Computed values

1. lanthanum copper silicide La₂CuSi in #225: MS0 atomic volume 24.7 Å3/atom
2. CaNiCuGa intermetallic in #160: r2SCAN average atomic basin volume of calcium from Bader analysis 15.1 Å³, average atomic basin volume of nickel from Bader analysis 19.2 Å³, average atomic basin volume of copper from Bader analysis 18.8 Å³, average atomic basin volume of gallium from Bader analysis 20.3 Å³
3. Pt₃BaGeP in #63: r2SCAN N(E_F) with SOC 0.34 per eV per atom
4. Lu6Si4O17 in P2/c: r2SCAN largest ω_LO among the polar modes 1063 cm-1
5. Na₆Fr₂Te₃Se in #42: r2SCAN E_f -1.08 eV atom⁻¹
6. vanadium oxide V₂O₃ in #15: r²SCAN+U and HSE06 strongest infrared line wavenumber 490 cm-1, I_IR of the strongest band 1079 km/mol, infrared intensity sum 5047 km/mol, largest ω_LO among the polar modes 767 cm-1
7. barium zinc selenide Ba₃ZnSe₄ in #167, +0.8% [0001] uniaxial strain: B1WC calculated electronic band gap 2.69 eV
8. Ca₅Ge₃O₁₁ in #2, F_O defect, 2i site at (0.29, 0.99, 0.1), under the growth conditions most favorable for the defect: r²SCAN with HSE06 band edges defect formation energy of the +1 charge state for E_F at the valence band edge -2.22 eV, defect formation energy of the 0 charge state for E_F at the valence band edge 2.00 eV, defect formation energy of the -1 charge state for E_F at the valence band edge 5.23 eV
9. TiV₄Mn₅ intermetallic in #123: r2SCAN ρλ along the worst axis 19.8 ×10⁻¹⁶ Ω m², current spin polarization 14 %
10. Mg₅Ag₆In intermetallic in #71: r2SCAN E_f -0.20 eV atom⁻¹
11. C20H16Br2 in P-1: r²SCAN+rVV10 formation energy relative to the convex hull 137 meV per atom, cohesive energy per atom 5.13 eV atom⁻¹, ρ 1.79 g/cm³
12. barium magnesium sulfide Ba₂MgS₃ in #62, electron carriers: HSE06 + spin-orbit coupling Seebeck coefficient S at T = 600 K and doping concentration 1e+18 cm⁻³ -490 μV K⁻¹, Seebeck coefficient S at T = 600 K and doping concentration 1e+19 cm⁻³ -295 μV K⁻¹, Seebeck coefficient S at T = 600 K and doping concentration 1e+20 cm⁻³ -121 μV K⁻¹